At the rev-vdW-DF2 level, TiAgSn (F-43m) (on the lattice of ScAgSn) shows a total magnetic moment per atom of 0.3 Bohr magnetons per atom.